DFT results

BaIn3Ge (space group I4mm) was studied in r2SCAN meta-GGA, where its real relative permittivity (n² − k²) at 633 nm equals -2.1 and its Im(ε) at 633 nm equals 27.